Calculated properties

Calculations on PtSrO₃ (P6₃22, no. 182) with G0W0+BSE yield an energy of the lowest bright exciton of 3.649 eV.

With HSE06+BSE, we obtain for SrB₂PtO₆ (R-3, no. 148) (+3% biaxial (11-20) strain at constant perpendicular cell length) an energy of the lowest bright exciton of 3.366 eV.